DFT results

Compound  Symmetry  Method  Result
CaAgAs  #189  DFT (PBE)  volume of the conventional unit cell 196.4 Å³; number of atoms in the cell 9
K3Ce3US8  R-3m  r2SCAN+rVV10  cell volume (hexagonal axes) 1327 Å³; number of formula units Z 3; volume per atom 29.49 Å³
Mn3Nb6O11  #164  DFT (PBE)  unit cell volume 246.4 Å³; number of atoms in the cell 20
NaSbTe2  #156  DFT (r2SCAN)  unit-cell volume 159.9 Å³; number of formula units Z 1
Ga2AlAs3  #119  PW91  volume of the unit cell 283.8 Å³; number of formula units Z 2
tetragonal lanthanum oxide chloride  #129  r2SCAN+rVV10  volume of the conventional unit cell 116.0 Å³; number of atoms in the cell 6
BiZnO2Cl  #99  r2SCAN+D4  cell volume V (Z = 1) 88.50 Å³
LaZrGe  I4/mmm  r2SCAN+rVV10  volume of the unit cell (12 atoms) 308.9 Å³
Na2Ti3O7-type lithium trititanate  -  hybrid DFT (HSE06)  unit cell volume (24 atoms) 260.4 Å³
Ti3Fe2Pd  P4/mmm  DFT (r2SCAN)  volume of the unit cell (6 atoms) 81.99 Å³
VW  #65  DFT (PBE)  cell volume (4 atoms) 59.18 Å³; volume per atom 14.80 Å³
Al3InS6  #146  DFT (r2SCAN)  volume of the conventional unit cell (hexagonal axes) 552.4 Å³; number of atoms in the cell 30; volume per atom 18.41 Å³
WSb2  #12  DFT (PBEsol)  unit cell volume 252.6 Å³; number of atoms in the cell 12
Ge7C  #215  DFT (PBEsol)  volume of the unit cell (8 atoms) 158.6 Å³
MoHfC2  #164  SevenNet-0 (machine-learned potential)  unit cell volume 47.19 Å³; number of formula units Z 1; volume per atom 11.80 Å³
V7Co  I4/mmm  DFT (r2SCAN)  unit cell volume 203.1 Å³; number of formula units Z 2